Within r²SCAN, ScAlO3 (P6_3/mmc, No. 194) is found to have a splitting between the lowest and next conduction bands at the conduction band minimum of 0.35 eV, a minimum splitting between the top two valence bands near the VBM of 0.42 eV, a minimum eigenvalue of the hole effective-mass tensor of 1.02 m0, a maximum eigenvalue of the hole effective-mass tensor of 1.33 m0, a magnitude of the exchange splitting of the valence band edge of 0.00 eV and a splitting between the top two valence bands at the VBM of 0.72 eV.